crystal & symmetry & method & result \\
\hline
LiInTi$_{2}$O$_{6}$ & R3, #146 & SevenNet-0 (machine-learned potential) & unit-cell volume (hexagonal axes, Z = 3) 334.6 Å³ \\
Heusler Co2TiSn & Fm-3m & vdW-DF-cx & unit-cell volume 217.8 Å³; number of atoms in the cell 16 \\
CdGa$_{2}$GeO$_{6}$ & C2/c, #15 & MACE-MPA-0+D3(BJ) (machine-learned potential) & unit-cell volume (40 atoms) 521.7 Å³; volume per atom 13.04 Å³ \\
Ba$_{2}$SrH$_{3}$O$_{3}$Br$_{3}$ & R3, #146 & r2SCAN+D4 & unit-cell volume (hexagonal axes) 754.4 Å³; number of formula units Z 3; volume per atom 20.96 Å³ \\